1. Cs2MnF4 (I4/mmm): vdW-DF unit cell volume 295.8 Å³, number of atoms in the cell 14